1. Li3YPt2 (C2/m): r2SCAN total spin moment 0.00 μB per formula unit
2. Ag2SbTe3 (Immm): r2SCAN+rVV10 total spin moment 0.00 μB per formula unit
3. URu2Si2 (I4/mmm): r2SCANh total spin moment 2.62 μB per formula unit
4. SnCr3O7 (P2_1/m): r2SCAN (remark: another spin order may be lower) total spin moment 7.34 μB per formula unit
5. Mg4CoSn (Immm): r2SCAN total spin moment 1.06 μB per formula unit
6. P2S6Br2 (Aea2): r2SCAN+D4 total spin moment 0.00 μB per formula unit
7. Mn2STe (P3m1): PBE total spin moment 0.00 μB per formula unit
8. V3C8O6 (P-31m): r2SCAN (remark: the magnetic order is undecided) total spin moment 3.19 μB per formula unit
9. WMoCo6 (P-6m2): r2SCAN (remark: other calculations of this phase find no net moment) total spin moment 3.63 μB per formula unit
10. YCr2GeSi (I4mm): rMS-RPBEl (remark: not the ground state) total spin moment 2.59 μB per formula unit
11. Ag3GaSiO5 (P2/c): r2SCAN total spin moment 0.00 μB per formula unit
12. LiBaNpF8 (I-4): r2SCAN total spin moment 2.00 μB per formula unit